formula; space group; theory; constant-volume heat capacity at 50 K [J/(mol K)]; constant-volume heat capacity at 100 K [J/(mol K)]; constant-volume heat capacity at 200 K [J/(mol K)]; constant-volume heat capacity at 298 K [J/(mol K)]; constant-volume heat capacity at 600 K [J/(mol K)]; constant-volume heat capacity at 1000 K [J/(mol K)]
tetragonal BeSiSb2; I-42d, No. 122; r2SCAN+rVV10; 25.6; 46.4; 72.8; 84.8; 95.6; 98.0
trigonal CaGeIrO6; P-31c, No. 163; r²SCAN; 21.6; 61.2; 126.0; 164.7; 206.1; 216.9
monoclinic Sr3SeO6; P21/c, No. 14; r²SCAN; 42; 95; 161; 197; 233; 243
mayenite electride (Al7Ca6O16); -; r²SCAN; 52; 200; 409; 522; 655; 696
orthorhombic AlScSr2O5; Cmc21, No. 36; r²SCAN; 24.3; 71.1; 139.5; 174.6; 208.8; 218.7
rhombohedral Ta3SbP6O24; R3, No. 146; r²SCAN; 102; 238; 428; 551; 731; 799
post-perovskite NaZnF3; Cmcm; r²SCAN; 19.0; 56.0; 96.0; 110.0; 120.5; 123.0
orthorhombic PdF4; Fdd2, No. 43; r²SCAN; 19.0; 46.5; 81.5; 99.0; 117.0; 122.0
monoclinic Al4P6S18; C2, No. 5; r2SCAN+rVV10; 95; 274; 484; 580; 664; 686
α-W2HfO8; -; r²SCAN; 52; 108; 172; 205; 248; 264
cubic Sn3As4; P-43m, No. 215; r2SCAN+rVV10; 65.8; 121.1; 157.5; 166.6; 172.2; 173.6
melilite-type Be2Gd2GeO7; -; r²SCAN; 29; 79; 157; 206; 268; 287